Compound; Space group; System; Functional; Remark; Result
TlBF4; Pnma; holes; HSE06 + spin-orbit coupling; The holes are so heavy that they may hop rather than move in bands, which the calculation assumes; "Seebeck coefficient S at T = 300 K and doping concentration 1e+18 cm⁻³ 749 μV K⁻¹; Seebeck coefficient S at T = 300 K and doping concentration 1e+19 cm⁻³ 551 μV K⁻¹; Seebeck coefficient S at T = 300 K and doping concentration 1e+20 cm⁻³ 354 μV K⁻¹; Seebeck coefficient S at T = 300 K and doping concentration 1e+21 cm⁻³ 170 μV K⁻¹"
Sc2Pt3Sn; P-3m1; -; r2SCAN; -; "ω_p 3.73 eV; root mean square (RMS) electron velocity on the Fermi surface 4.54 ×10⁵ m/s; ρλ 17.2 ×10⁻¹⁶ Ω m²; minimum unscreened plasma frequency 3.64 eV; highest plasma frequency ω_p in any direction 3.77 eV; ρλ along the most favorable axis 16.9 ×10⁻¹⁶ Ω m²"